HSE06 with spin–orbit coupling gives electron transport in PbV2O6 (lead metavanadate) [C2/m] (remark: The electrons are so heavy that they may hop rather than move in bands, which the calculation assumes) a Seebeck coefficient at 900 K and a carrier concentration of 1e+18 cm⁻³ of -849 μV/K, a Seebeck coefficient at 900 K and a carrier concentration of 1e+19 cm⁻³ of -651 μV/K, a Seebeck coefficient at 900 K and a carrier concentration of 1e+20 cm⁻³ of -452 μV/K and a Seebeck coefficient at 900 K and a carrier concentration of 1e+21 cm⁻³ of -252 μV/K. r2SCAN+rVV10 shifted to the HSE06 gap gives C15H13N5O2 [Pc] a n (λ = 589 nm, E at 42° to c) of 1.77, a RI at 589 nm (along b) of 1.81 and an index of refraction at 589 nm along a principal axis tilted 25° from a of 2.12. HSE06 with spin–orbit coupling gives holes in the valence band of C10H14CuIS2 [C2/m] (remark: The holes are so heavy that they may hop rather than move in bands, which the calculation assumes) a Seebeck coefficient at 300 K and a carrier concentration of 1e+18 cm⁻³ of 702 μV/K, a Seebeck coefficient at 300 K and a carrier concentration of 1e+19 cm⁻³ of 503 μV/K, a Seebeck coefficient at 300 K and a carrier concentration of 1e+20 cm⁻³ of 303 μV/K and a Seebeck coefficient at 300 K and a carrier concentration of 1e+21 cm⁻³ of 84 μV/K. r2SCAN with HSE06 band edges gives S on the P site (S_P) in HgPbP14 [Pnma] (defect on 8d at 0.14, 0.05, 0.14, under the growth conditions where it forms most easily) (remark: further charges may be stable) an energy of formation for net charge +1 with the electron chemical potential at the VBM of -0.29 eV, an energy of formation for net charge 0 with the electron chemical potential at the VBM of 1.30 eV and an energy of formation for net charge -1 with the electron chemical potential at the VBM of 2.74 eV. HSE06 hybrid DFT gives Bi5Zr2O12 [C2/m] a largest unsigned sphere-projected magnetic moment among oxygen sites of 0.16 μ_B and a largest unsigned sphere-projected magnetic moment among bismuth sites of 0.12 μ_B. SevenNet-l3i5 (machine-learned potential) gives MoAu5 [Cmmm] (on the lattice of MoRh5) a Voigt–Reuss–Hill shear modulus of 48.31 GPa, an isotropic Young's modulus in the Voigt–Reuss–Hill (VRH) scheme of 138.0 GPa, a Poisson's ratio from the Hill-averaged bulk and shear moduli of 0.428, a longitudinal sound velocity v_l (polycrystalline) of 4.317 km/s, an aggregate shear-wave velocity V_S of 1.530 km/s and a Debye temperature from elastic constants of 212.3 K. DFT (PBEsol) gives Ba2PrRuO6 [P4/mmm] (+3% [100] uniaxial strain) (remark: doubtful) a D(E) averaged from about 0.2 eV below to about 0.2 eV above E_F of 0.639 states/eV per atom and a spin polarization near E_F of 15.74 %. rVV10 gives a two-dimensional crystal of HfTa2Te6 [C2/m] (1 ML) a workfunction of 4.74 eV. r2SCAN+rVV10 predicts that BaBeSiO4 [P6_3] has a bulk elastic modulus of 114 GPa. r2SCAN meta-GGA predicts that La2GdO3 [P-3m1] has a crystal density of 8.26 g/cm3, an energy above the lowest-energy combination of other phases of 42 meV per atom, an atomization energy per atom of 6.44 eV/atom and a DOS(E_F) of 0.47 per eV per atom. HSE06 hybrid DFT gives MgHf2Ni2 [P4/mbm] a D(E) averaged from about 0.2 eV below to about 0.2 eV above E_F of 0.488 states/eV per atom. r2SCAN meta-GGA gives VMoB3 [Cmcm] an electric field gradient (EFG) V_zz at vanadium nuclei of 1.73 ×10²¹ V/m², a quadrupole asymmetry parameter for vanadium of 0.46, an absolute value of the nuclear quadrupole coupling constant of vanadium of 2.18 MHz, a max. NQR freq. (V) of 0.457 MHz, an electric field gradient (EFG) V_zz at molybdenum nuclei of -3.26 ×10²¹ V/m² and a quadrupole asymmetry parameter for molybdenum of 0.22. r2SCAN+U predicts that LiFe2Rh3O8 [R3m] has an E_f of -1.39 eV/atom. r2SCAN meta-GGA gives RhPd2Sb6 [P-31m] a per-atom electron population of the occupied Sb(5p) states of 3.2 and an E_F-referenced center of mass of the occupied Sb 5p partial DOS of -3.14 eV. HSE06 hybrid DFT predicts that the (11-20) facet of Ba(BF4)(PF6) [P-62m] (outermost layer 4 F, subsurface 2 F, FP2 and 2 F, from the bulk band edges) has a VBM depth below vacuum of 12.00 eV. r2SCAN+rVV10 predicts that Ba2ScHfS6 [Fm-3m] has a g(E_F) of 0.39 per eV per atom. r2SCAN meta-GGA gives the (111) surface of CuZnCr4Se8 [F-43m] (ending in Zn over 4 Se) a workfunction of 6.21 eV. r2SCAN with spin–orbit coupling gives Rb6SrCl8 [Fm-3m] a hole-band spin splitting of 0.00 meV, a linear spin-splitting coefficient for holes of 0.00 eV Å, a conduction-band spin splitting of 0.00 meV and a linear spin-splitting coefficient of the conduction band of 0.00 eV Å. r2SCAN+rVV10 gives Fr2PbI2Cl2 [I4/mmm] a bulk/shear modulus ratio of 2.80, a longitudinal sound velocity of 2.20 km/s, a v_t of 1.08 km/s, a mean sound velocity v_m of 1.21 km/s, a θ_D of 102 K and a minimum lattice thermal conductivity κ_min of 0.19 W/(m K). r2SCAN+U predicts that MgMo2O2(PO4)2 [P-1] (evaluated at temperature T = 600 K) has a lattice thermal conductivity κ_L of an individual 100 nm crystallite along the a axis of 2.2 W/(m K), a lattice thermal conductivity along the b axis within a single 100 nm grain of 3.7 W/(m K) and a lattice thermal conductivity κ_L of an individual 100 nm crystallite along the c axis of 2.4 W/(m K). r2SCAN meta-GGA predicts that Ca2Au3P [Pmm2] has an abs. cross section per particle volume (small sphere in water, 400–700 nm) of 17 μm²/μm³ and an abs. cross section per particle volume (small sphere in water, 700–1350 nm) of 12 μm²/μm³. DFT (PBEsol) gives AgZnGaS3 [Cm] (biaxially strained by +1% in the (001) plane) an average electron effective mass of 0.14 m₀. DFT (PBEsol) gives GeSi3C3Sn [Cm] (+0.5% biaxial strain in the (010) plane) a ΔE vs. the undeformed cell of 0.659 meV per atom and an average in-plane normal stress (+ tensile, − compressive) of 1.627 GPa. r2SCAN meta-GGA gives VPdAu [Pmmn] a total magnetic moment per atom of 0.00 Bohr magnetons per atom.